- NaBaHgBi (F-43m), +1.5% biaxial strain in (111), no Poisson relaxation: DFT-PBEsol (remark: doubtful) electron effective mass 0.16 electron masses
- Cs2Tl3I2Br3 (C2/m): DFT-HSE06 electron effective mass 0.82 electron masses
- K2AuH5 (I4mm): PBEsol+D3 electron effective mass 0.88 electron masses
- KRhSe2 (R-3m), uniaxial strain ε = -1% along [0001]: mBJ electron effective mass 0.45 electron masses
- KGd2CuSe4 (Cmcm): r²SCAN+rVV10 electron effective mass 0.73 electron masses
- Cs2HAsO4·2H2O (P21/c): DFT-r2SCAN electron effective mass 0.50 electron masses
- ordered Sc0.5Ga0.5Y3N4 (P3m1): DFT-PBEsol electron effective mass 0.47 electron masses
- K3Ta2AsSe11 (Cc): r²SCAN+rVV10 electron effective mass 1.30 electron masses